Calculated properties

## TiSiO4 [P2]
rigid-ion Morse (force field) results
cell volume: 279.6 Å³
number of formula units Z: 3
volume per atom: 15.54 Å³

## FeAlBO4 [Pnma, No. 62]
r2SCAN+U results
cell volume V: 252.3 Å³
number of formula units Z: 4
volume per atom: 9.010 Å³

## HfGeSi2O8 [I-4m2]
SevenNet-l3i5 (machine-learned potential) results
unit-cell volume (24 atoms): 249.4 Å³
volume per atom: 10.39 Å³

## 3R-MoSe2 [R3m, No. 160]
LDA results
unit cell volume (hexagonal axes): 173.5 Å³
number of formula units Z: 3